First-principles data

As1 B2 Nb5 in I4/mcm, tetragonal by r2SCAN -> density of states at the Fermi level 0.25 per eV per atom
Mn5 Si1 in Amm2, orthorhombic by r2SCAN -> density of states at the Fermi level 0.51 per eV per atom
B1 N3 Ti6 in P21/m, monoclinic by r2SCAN -> density of states at the Fermi level 0.51 per eV per atom
P1 Si1 Zn1 in C2/m, monoclinic by r2SCAN -> density of states at the Fermi level 0.009 per eV per atom